| Crystal | Space group | Functional | Net magnetic moment [μB per atom] |
|---|---|---|---|
| rubidium zirconium nitride RbZr₂N₃ | I4/mmm | DFT-PBE | 0.00 |
| intermetallic ThAg₂Bi₂ | P-3m1 | DFT-r2SCAN | 0.00 |